| Crystal | Symmetry | Theory | Largest spin magnetic moment in an atom-centered sphere [Bohr magnetons] |
|---|---|---|---|
| AuTiF6 | P-1 | r²SCAN+U+rVV10 | 0.61 |